Computed values

- C₁₈H₆F₆N₂O₄ in P2₁/c, monoclinic, v_H defect, site 4e at 0.23 0.73 0.07, in equilibrium with the phases into which the crystal would decompose: r2SCAN+rVV10 with HSE06 band edges (remark: further charges may be stable) formation energy (charge 0, Fermi level at VBM) 1.67 eV, formation energy (charge -1, Fermi level at VBM) 4.99 eV